Simulation summary

Formula; Space group; Functional; Depth of the opposite-spin VBM below the overall VBM [eV]; E_CBM(opposite spin) − E_CBM [eV]
radium ytterbium oxide Ra3Yb4O9; No. 155; DFT (r2SCAN); 0.53; 2.32
Rb3Eu(BO3)2; No. 58; DFT (r2SCAN); 0.17; 3.28
lithium rhodium oxide Li4RhO4; No. 2; DFT (r2SCAN); 0.28; 1.97
La3TiO6; Cmc21; r²SCAN+U; 3.35; 0.13
Mn(PO4)F; No. 2; r²SCAN+U; 0.07; 1.65
gadolinium cobalt iodide Gd7CoI12; No. 1; r²SCAN+rVV10; 0.55; 0.06
LiMnF4·H2O; No. 62; r²SCAN+U; 1.40; 1.89
Cs3TiBr6; C2/c; r²SCAN+U+rVV10; 1.02; 0.65
Cu3(PO4)2; P21/c; r²SCAN+U; 0.05; 0.24
potassium protactinium uranium selenide K2PaU2Se6; No. 12; r²SCAN+rVV10; 2.15; 0.47
MgCr3(SO4)3(SeO4)3; No. 1; r²SCAN+U; 0.62; 2.45
ZnCo(HPO3)2·5H2O; No. 2; r²SCAN+U; 0.46; 0.96